First-principles data

Pb3P2O8 in C2/m
functional: HSEsol
calculated energy gap: 4.51 eV

Ni2SrGe in P6_3/mmc, hexagonal
functional: r²SCAN
calculated energy gap: 0.00 eV

Si3GeSn2 in I-4m2, tetragonal, (001) plane strained biaxially by +2%
functional: HSE06
calculated energy gap: 0.56 eV

sulvanite-type NbCu3Te4
functional: DD-r2SCANH with spin-orbit coupling
calculated energy gap: 1.58 eV

Pt5Mo in Cmmm, orthorhombic, constrained to the FePt5 lattice
functional: LDA
calculated energy gap: 0.00 eV

SnSr2Sb2 in Cmc2_1, orthorhombic
functional: LDA
remark: doubtful: the gap is so narrow that the bands may be crossed or inverted
calculated energy gap: 0.05 eV

PtSe4 in P2_1/c, monoclinic
functional: HSE06
calculated energy gap: 0.00 eV

Al3Ni4Mn2 in I4/mmm, tetragonal
functional: r²SCAN
calculated energy gap: 0.00 eV